DFT results

Nb$_2$AlC MAX phase in P6$_3$/mmc by GGA-PBE -> cell volume V 117.1 Å³, number of atoms in the cell 8, volume per atom 14.64 Å³
ScTiNbB$_6$ in P6$_3$/mmc by r²SCAN -> cell volume V (Z = 2) 164.9 Å³, volume per atom 9.160 Å³
C14H20Cl4N2O4U in P-1 by r2SCAN+rVV10 -> cell volume V (Z = 1) 488.7 Å³, volume per atom 10.86 Å³
LiLuTeS in R3m by r²SCAN -> cell volume V (hexagonal axes) 280.9 Å³, number of formula units Z 3
Li$_2$AgAsSeS$_3$ in Cm by GGA-PBEsol -> cell volume V 339.3 Å³, number of atoms in the cell 16
Zr$_5$Ge$_2$Te$_4$ in R-3m by GGA-PBE -> cell volume V (hexagonal axes, Z = 3) 818.7 Å³, volume per atom 24.81 Å³
CdHfN$_2$ in I4$_1$/amd by LDA -> cell volume V 194.8 Å³, number of atoms in the cell 16, volume per atom 12.18 Å³
PbMg$_2$Se$_2$Te in Immm by PET-OMAD-S (machine-learned potential) -> cell volume V 302.6 Å³, number of formula units Z 2, volume per atom 25.22 Å³